According to an independent-particle absorption spectrum (r²SCAN+rVV10, shifted to HSE06's gap), Sn<sub>2</sub>TeI<sub>2</sub> (space group R-3m) has a photovoltaic efficiency limit for an absorber thickness of 100 nm of 18.3 %, a Δn at 589 nm of 0.232, an index of refraction n for 589 nm light of 4.73 and a computed absorption onset offset E<sub>onset</sub> − E<sub>g</sub> of 0.39 eV.